Simulation summary

O'3-NaNiO2 [C2/m]
functional: r2SCAN+U
conventional cell volume (Z = 2): 78.00 Å³

Zr6N5O [C2/m]
functional: MACE-MPA-0 (machine-learned potential)
conventional cell volume: 296.5 Å³
number of formula units Z: 2

ScTe [P63/mmc]
functional: PET-MAD-S 1.6 (machine-learned potential)
conventional cell volume (Z = 4): 203.3 Å³
volume per atom: 25.41 Å³

KHI2 [R-3m]
functional: SevenNet-0 (machine-learned potential)
remark: doubtful: it relaxed to a cell whose proportions differ from the given one's by over 8%
conventional cell volume (hexagonal axes): 604.6 Å³
number of atoms in the cell: 12

MnSiO3 [R-3]
functional: r2SCAN+U+rVV10
conventional cell volume (hexagonal axes): 283.5 Å³
number of formula units Z: 6

Pd3Co [C2/c]
functional: PET-OMat-S (machine-learned potential)
conventional cell volume (Z = 4): 230.0 Å³

baddeleyite-type TaNO
functional: LDA
conventional cell volume: 125.1 Å³
number of formula units Z: 4
volume per atom: 10.43 Å³

Zn2CoTeO6 [C2/c]
functional: r2SCAN+U
conventional cell volume (120 atoms): 1355 Å³